First-principles data

In3Te4 (space group R-3m) was studied in harmonic phonons in HSE06+D3 (as a correction to r²SCAN+rVV10's), where its HSE06 ratio of the top to the bottom of the first phonon gap (1 if gapless) equals 1, its ZPE (HSE06) equals 18.5 meV per atom, its phonon entropy at 298 K calculated with the HSE06 hybrid functional equals 325.5 J/(mol K) and its HSE06 harmonic constant-volume heat capacity CV at 298 K equals 170.8 J/(mol K). Within PBEsol+DMFT, ordered Zr3Mo0.5W1.5 (space group Amm2) is found to have a γel of 17.595 mJ/(mol K²).